TiO in P-62m, no. 189, +3% biaxial strain in the (0001) plane by PBEsol+DMFT => Sommerfeld parameter γ 0.718 mJ/(mol K²)
CsCl-type RhIn in Pm-3m by PBEsol+DMFT => Sommerfeld parameter γ 4.452 mJ/(mol K²)
Ti3C2N (010) surface in Immm, no. 71, 4.3 Å film by PBEsol+DMFT => Sommerfeld parameter γ 4.764 mJ/(mol K²)
TcIr in P-6m2 by DFT-r2SCAN => hull distance 92 meV per atom, cohesion energy 6.92 eV per atom, N(EF) 0.71 per eV per atom, γ_band 3.34 mJ/(mol K²), crystal density 17.09 g/cm^3, formation energy E_f calculated with spin–orbit coupling (SOC) -0.234 eV per atom
Ir3Fe in Pmmn, no. 59 by DFT-r2SCAN => hull distance 46 meV per atom, cohesion energy 6.58 eV per atom, N(EF) 0.70 per eV per atom, γ_band 6.60 mJ/(mol K²), crystal density 19.1 g/cm^3, formation energy E_f calculated with spin–orbit coupling (SOC) -0.072 eV per atom [measured: Ir3Fe (chengdeite, Pm-3m): density 19.3 g/cm³ (X-ray density)]
BaLa2NbN4 in Cmcm by DFT-r2SCAN => hull distance 90 meV per atom, cohesion energy 5.76 eV per atom, N(EF) 0.37 per eV per atom, γ_band 7.04 mJ/(mol K²), crystal density 6.24 g/cm^3
In2TiHf in P4/mmm, no. 123 by DFT-r2SCAN => hull distance 0.0 meV per atom, cohesion energy 4.22 eV per atom, N(EF) 0.60 per eV per atom, γ_band 5.68 mJ/(mol K²), crystal density 9.33 g/cm^3, formation energy E_f calculated with spin–orbit coupling (SOC) -0.266 eV per atom
KNdS2 in R-3m by r2SCAN+rVV10 => Cv (T = 50 K) 28.4 J/(mol K), Cv (T = 100 K) 63.2 J/(mol K), Cv (T = 200 K) 87.6 J/(mol K), Cv (T = 298 K) 94.0 J/(mol K), Cv (T = 600 K) 98.4 J/(mol K), Cv (T = 1000 K) 99.2 J/(mol K)
Nb2Ti2C3 in C2/m, no. 12 by PBEsol+DMFT => Sommerfeld parameter γ 5.957 mJ/(mol K²)
LiLa2Al3 in R-3m by DFT-r2SCAN => hull distance 8 meV per atom, cohesion energy 3.79 eV per atom, N(EF) 0.50 per eV per atom, γ_band 7.08 mJ/(mol K²), crystal density 4.46 g/cm^3
CoHfGe2 in P4/nmm, no. 129 by DFT-r2SCAN => hull distance 38 meV per atom, cohesion energy 5.15 eV per atom, N(EF) 0.40 per eV per atom, γ_band 3.72 mJ/(mol K²), crystal density 10.07 g/cm^3, formation energy E_f calculated with spin–orbit coupling (SOC) -0.434 eV per atom
Al2Pt3 in P-3m1, no. 164 by DFT-r2SCAN => hull distance 70 meV per atom, cohesion energy 5.77 eV per atom, N(EF) 0.60 per eV per atom, γ_band 7.10 mJ/(mol K²), crystal density 13.7 g/cm^3, formation energy E_f calculated with spin–orbit coupling (SOC) -0.883 eV per atom
GaAg3Ba2 in Imm2, no. 44 by DFT-r2SCAN => hull distance 50 meV per atom, cohesion energy 2.90 eV per atom, N(EF) 0.64 per eV per atom, γ_band 9.00 mJ/(mol K²), crystal density 6.23 g/cm^3
Ga4CuY5 in P4/mmm, no. 123 by DFT-r2SCAN => hull distance 99 meV per atom, cohesion energy 4.15 eV per atom, N(EF) 0.59 per eV per atom, γ_band 13.9 mJ/(mol K²), crystal density 5.85 g/cm^3
TiS2O8 in R3, no. 146 by DFT-r2SCAN => S_vib at 50 K 16 J/(mol K), S_vib at 100 K 53 J/(mol K), S_vib at 200 K 124 J/(mol K), S_vib at 298 K 186 J/(mol K), S_vib at 600 K 330 J/(mol K), S_vib at 1000 K 455 J/(mol K)
amorphous 69.3ZrO2-30.7La2O3 (mol%) by r2SCAN+rVV10 (remark: a learned potential made the glass) => phonon entropy at room temperature 2.72 k_B per atom, vibrational zero-point energy 58.8 meV per atom